Task: estimate the WC result for Sr4SeTe3 (space group Cmmm, no. 65).
Answer: formation energy -1.9 eV atom⁻¹